Simulation summary

compound; symmetry; functional; conventional cell volume (80 atoms) [Å³]
In5As4P; P-4m2; r2SCAN+rVV10; 2206